formula & space group & system & method & volume [Å³ per atom] \\
\hline
rhombohedral La5Mn2B6 & R-3m, no. 166 & - & r²SCAN & 18 \\
W0.881Mo0.119S2 & P63/mmc, no. 194 & random alloy & r2SCAN+rVV10 & 18 \\
tetragonal ordered Cd0.5Zn0.5GeBi2 & I-4, no. 82 & - & PET-OMat-S (machine-learned potential) & 35 \\
orthorhombic MnAs2 & Pnnm, no. 58 & - & r²SCAN & 18 \\